Calculated properties

With PBE+D3(BJ), we obtain for 3C-SiC a unit cell volume (Z = 4) of 82.64 Å³ and a volume per atom of 10.33 Å³.
Calculations on LiTlO (C2/m) with HSE06+D3 yield a conventional cell volume of 194.7 Å³ and a number of formula units Z of 4.